Simulation summary

Q: What does DFT (r2SCAN) give for orthorhombic AgIn₂Mg₅ (No. 44)?
A: The conventional cell volume (16 atoms) is 341.9 Å³.

Task: estimate the DFT (PBEsol) result for tetragonal GaLiS₄Sn (No. 82).
Answer: unit cell volume (Z = 2) 318.9 Å³

Task: estimate the r2SCAN+rVV10 result for orthorhombic SiTe₂Y₃ (No. 71).
Answer: unit cell volume (12 atoms) 334.2 Å³

Task: estimate the DFT (PBEsol) result for Ni3Pd5Te (C2/m).
Answer: unit cell volume (36 atoms) 510.8 Å³